First-principles data

Calculations on NbAu₇ in Fm3̄m, cubic with PET-OMat-S (machine-learned potential) yield a volume of the conventional unit cell (32 atoms) of 574.7 Å³ and a volume per atom of 17.96 Å³.
Calculations on ZnPbP₂ in Aem2, orthorhombic with DFT-r2SCAN yield a unit cell volume (Z = 8) of 765.0 Å³.
Calculations on Tm₃Ni₆Si₂ in Im3̄m, cubic with DFT-r2SCAN yield a volume of the conventional unit cell (44 atoms) of 642.0 Å³ and a volume per atom of 14.59 Å³.
Calculations on Bi₂Sb₂TeS₅ in P1̄, triclinic with r²SCAN+D4 yield a conventional cell volume of 547.2 Å³ and a number of formula units Z of 2.
With r²SCANh, we obtain for K₂MgH₄ in I4/mmm, tetragonal a cell volume (14 atoms) of 217.6 Å³.
Calculations on ScZrCoSi₂ in C2/m, monoclinic with DFT-r2SCAN yield a conventional cell volume (20 atoms) of 318.0 Å³ and a volume per atom of 15.90 Å³.
With r²SCAN+U, we obtain for CrTiTaO6 in P42nm a cell volume V of 193.1 Å³ and a number of atoms in the cell of 18.
Calculations on Sc17Ti18N36 in C2/m with DFT-r2SCAN yield a cell volume (Z = 2) of 1475 Å³.
Calculations on magnesium ditelluride in Pnnm, orthorhombic with r²SCAN+rVV10 yield a unit-cell volume (6 atoms) of 180.2 Å³.
Calculations on SnSiO₄ in P4̄2₁m, tetragonal with DFT-PBEsol yield a cell volume of 118.9 Å³ and a number of formula units Z of 2.
Calculations on Ga₃S₇ in P1̄, triclinic with r²SCAN+rVV10 yield a unit cell volume (40 atoms) of 896.4 Å³.
With DFT-PBEsol, we obtain for CoAgAl₆ in R3̄, rhombohedral a unit-cell volume (hexagonal axes) of 439.9 Å³ and a number of atoms in the cell of 24.
With DFT-r2SCAN, we obtain for Sr₂F₅ in Ibam, orthorhombic a unit cell volume of 391.7 Å³ and a number of formula units Z of 4.
Calculations on HfZr₄In in P2/m, monoclinic with PET-OMat-S (machine-learned potential) yield a cell volume of 136.0 Å³ and a number of atoms in the cell of 6.
Calculations on CdHgTe₂ in Fdd2, orthorhombic with DFT-PBEsol yield a cell volume V of 1102 Å³ and a number of formula units Z of 8.
Calculations on SrCa₃Si₂ in P2₁/m, monoclinic with DFT-r2SCAN yield a cell volume of 347.2 Å³ and a number of formula units Z of 2.